Calculated properties

HfSi4C5 (#119) / GFN1-xTB (tight binding) / cell volume V (20 atoms): 244.9 Å³
Hf3ZrSe8 (P2/m) / PET-MAD-S 1.6+D3(BJ) (machine-learned potential) / cell volume: 302.2 Å³ / number of atoms in the cell: 12 / volume per atom: 25.18 Å³
Rb2Sn(IO3)6 (R-3) / DFT (r2SCAN) / volume of the unit cell (hexagonal axes): 1330 Å³ / number of atoms in the cell: 81 / volume per atom: 16.42 Å³
chalcopyrite CuBSe2 (#122) / DFT (r2SCAN) / unit cell volume (16 atoms): 270.6 Å³
Ge2SbInTe5 (P3m1) / DFT (LDA) / unit cell volume (Z = 1): 253.4 Å³ / volume per atom: 28.16 Å³
nickel oxide (#129) / DFT (LDA) (remark: doubtful) / unit-cell volume: 38.05 Å³ / number of formula units Z: 2
ZrSi7C3Ge5 (#160) / PET-MAD-S 1.6 (machine-learned potential) / unit cell volume (hexagonal axes): 850.2 Å³ / number of atoms in the cell: 48
VCo3 (P63/mmc) / vdW-DF2 / volume of the unit cell (24 atoms): 276.7 Å³
Cs3MnBr5 (I4/mcm) / r²SCAN+U+rVV10 / cell volume V: 1383 Å³ / number of atoms in the cell: 36
Mo3Cr (Pm-3n) / DFT (r2SCAN) / volume of the unit cell: 118.3 Å³ / number of atoms in the cell: 8 / volume per atom: 14.79 Å³
BaIr4Si4 (#87) / SevenNet-l3i5 (machine-learned potential) / unit cell volume (18 atoms): 320.8 Å³ / volume per atom: 17.82 Å³
TaPd3 (P63/mmc) / SevenNet-0 (machine-learned potential) / unit cell volume: 124.9 Å³ / number of formula units Z: 2